With r²SCAN, we obtain for Mg₂Hf₃Ta₂N₈H₂ in R3̄m a shear strain at the peak stress of 4 % and an ideal shear strength of the (001) planes along a of 1.3 GPa.